Calculated properties

PBEsol run on potassium rhodium telluride (KRhTe2) (P-3m1) finished: harmonic average of the effective mass of holes over crystal directions = 0.594 m_e, Voigt–Reuss–Hill shear modulus = 25.43 GPa, Hill Young's modulus E_H = 64.42 GPa, c11 = 97.06 GPa, c12 = 34.15 GPa
MACE-MPA-0 (machine-learned potential) run on intermetallic ScAgAl (P-6m2) finished: c44 = 37.44 GPa, Poisson's ratio from the Hill-averaged bulk and shear moduli = 0.253, longitudinal acoustic velocity (polycrystalline average) = 5.005 km s⁻¹, shear sound speed (polycrystalline) = 2.879 km s⁻¹, Debye temperature from elastic constants = 355.2 K
r2SCAN+rVV10 run on ZrS2 monolayer supported on Ir(100) (remark: the sheet didn't stay whole) finished: work of adhesion W_adh for rigid separation = 2.36 J/m2, interfacial separation d_int = 2.07 Å, WF of the contact = 5.75 eV, shift of the vacuum level caused by the 2D overlayer = -0.588 eV
PBEsol run on La2GeCN4F2 (C2/m) finished: formation energy per atom = -1.41 eV/atom
a dielectric-dependent hybrid + spin-orbit coupling run on β-Al0.25In0.25Ga1.5O3/β-Al0.5In0.5GaO3 on β-Al0.25In0.25Ga1.5O3(−201) (remark: this method failed a lab check: barrier for holes) finished: E_v(β-Al0.25In0.25Ga1.5O3) - E_v(β-Al0.5In0.5GaO3) = -0.251 eV
r2SCAN run on VMn3Co8Si4 (Pm-3m) finished: computed VBM–CBM gap = 0.00 eV
r2SCAN + spin-orbit coupling run on niobium telluride (NbTe4) (P4/mcc) (remark: The undoped crystal's own electrons and holes change the coefficient by 10 μV/K or more up to 10²¹ per cm³ at 300 K, up to 10²¹ at 600 K and up to 10²¹ at 900 K, and the second set's often at heavier doping and lower temperature too. Those values, of which some even have their sign reversed, hang on the overlap, and on giving electrons and holes the same relaxation time. r2SCAN can close a real gap. HSE06 gives these bands no gap) finished: S_a (undoped, 300 K) = -21 uV/K, S_a (undoped, 600 K) = -40 uV/K, S_a (undoped, 900 K) = -49 uV/K, undoped c-axis Seebeck coefficient at 300 K = 0 uV/K, undoped c-axis Seebeck coefficient at 600 K = 1 uV/K, undoped c-axis Seebeck coefficient at 900 K = 3 uV/K
r2SCAN+rVV10 with HSE06 band edges run on film of Tl(0001) on B2O3(01−11) (trigonal boria structure) finished: Schottky barrier Φ_n = 2.40 eV
SevenNet-0 (machine-learned potential) run on barium iridium rhodium oxide (BaIrRhO6) (P312), uniaxial ε_[0001] = +1%, ε_⊥ = 0 finished: strain energy per atom = 0.448 meV per atom, uniaxial stress σ (positive in tension) = 0.939 GPa
HSE06 run on ordered SiSe1.5S0.5 (Cm), S vacancy finished: charge-state transition level (0/-1) referenced to the VBM = 2.83 eV, charge-state transition level (0/-1) under the CBM = 0.06 eV
r2SCAN+U run on K2TlMoF6 (P21/c) finished: principal EFG component V_zz at the Mo site = 0.89 ×10²¹ V/m², molybdenum electric field gradient (EFG) asymmetry parameter = 0.39, magnitude of the Mo quadrupole coupling constant = 0.473 MHz, highest pure quadrupole resonance frequency of molybdenum = 0.138 MHz
r2SCAN+rVV10 run on neodymium telluride (Nd2Te3) (Pnma) finished: average Bader charge of Nd = 1.73 e, average Bader charge of Te = -1.15 e
r2SCAN run on KZn(CO3)F (P-6c2) (remark: signs depend on the cell's orientation) finished: ionic contribution to the Pockels coefficient r22 = -0.39 pm/V
r2SCAN run on yttrium titanium phosphide (Y5TiP6) (C2/m) finished: optical dielectric constant (real part, 633 nm) = 8.6, ε_2 at 633 nm = 12
r2SCAN run on hafnium titanium platinum antimonide (HfTi2Pt4Sb4) (I-42m), temp. 600 K finished: median phonon MFP for thermal transport = 59 nm, median group velocity of heat-carrying phonons = 2.1 km s⁻¹, median phonon scattering time for heat-carrying modes = 23 ps
r2SCAN run on SrCaAu4 (P6/mmm) finished: ω_p = 5.33 eV, Fermi velocity v_F (rms) = 9.38 ×10⁵ m/s, product of electrical resistivity ρ and carrier mean free path λ = 16.7 ×10⁻¹⁶ Ω m², min. plasma freq. = 4.01 eV, ω_p,max = 5.88 eV, electrical resistivity times electron mean free path (ρ·λ) for transport along the best axis = 13.9 ×10⁻¹⁶ Ω m²